DFT results

Rb3MgCd2F9 (space group P-3m1) / r2SCAN / electron effective mass m* 0.52 m_e
NbTeSe (space group R3m) / r2SCAN+rVV10 (remark: metallic, and in good metals electrons carry most of the heat) / bulk-to-shear modulus ratio 1.56 / P-wave velocity VP 3.38 km/s / shear wave velocity 1.99 km/s / mean acoustic wave velocity 2.20 km/s / TD 225 K / minimum lattice contribution to the thermal conductivity 0.48 W/(m K)
CuCdO2 (space group P2/c) / r2SCAN+U / mean atomic volume 11.7 Å3/atom
RbAgScCl6 (space group C2) / r2SCAN+rVV10 / silver site moment 0.40 μB
RbLaCr2O8 (space group P4/nnc) / r2SCAN / electric field gradient Vzz at Rb 3.54 ×10²¹ V/m² / asymmetry parameter η of the Rb EFG tensor 0.00 / magnitude of CQ(Rb) 11.4 MHz / highest Rb NQR frequency 5.72 MHz / electric field gradient Vzz at La 7.03 ×10²¹ V/m² / asymmetry parameter η of the La EFG tensor 0.00
K2CoTiS4 (space group Fddd) / r2SCAN+rVV10 / mean atomic volume 25.4 Å3/atom
BaPt(PO4)2 (space group C2/m) / r2SCAN / highest LO frequency of the IR-active modes 1178 cm^-1
Ba2FeInO5 (space group Imma) / r2SCAN+U / nearest-neighbour bond length d(Fe–O) 1.85 Å / nearest-neighbour bond length d(In–O) 2.14 Å / nearest-neighbour bond length d(Ba–O) 2.63 Å
Ca4Nb2O9 (space group P1) / r2SCAN / E_hull 23 meV per atom / cohesive energy of the solid 6.34 eV per atom / density 4.22 g/cm3
trigonal platinum diselenide (0001) on top of tetragonal bismuth oxyfluoride (001) / r2SCAN+rVV10 with HSE06 band edges (remark: this method failed a lab check: a barrier's change between two metals on one substrate) / Schottky barrier height for electrons 1.73 eV / Schottky barrier height for holes 2.47 eV
BiSb3Se6 (space group P21/m), interstitial H / DD-RSH-CAM / (1+/1−) transition level above the valence band 0.58 eV / (1+/1−) transition level below the conduction band 0.18 eV
half-Heusler MnPtSn (space group F-43m) / r2SCAN / nearest-neighbour bond length d(Mn–Pt) 2.69 Å / nearest-neighbour bond length d(Pt–Sn) 2.69 Å
Mg14ZnGa (space group Amm2) / r2SCAN / ε″ (interband, 3 eV) 3.0 / ε″ (interband, 5 eV) 0.58
CuBO2 (space group I-42d), at 300 kelvin / r2SCAN / median heat-carrier MFP 4.2 nm / median vg of heat-carrying phonons 3.3 km/s / median relaxation time of heat-carrying phonons 1.6 ps
YBi2O4F (space group P4/mmm), holes / r2SCAN + spin-orbit coupling / Seebeck coefficient α for a doping density of 1e+18/cm³ at 600 K 751 μV/K / Seebeck coefficient α for a doping density of 1e+19/cm³ at 600 K 552 μV/K / Seebeck coefficient α for a doping density of 1e+20/cm³ at 600 K 355 μV/K / Seebeck coefficient α for a doping density of 1e+21/cm³ at 600 K 163 μV/K
Ba2GaSb2 (space group Ibam) / r2SCAN+rVV10 / ε″ (interband, 3 eV) 11 / ε″ (interband, 5 eV) 7.4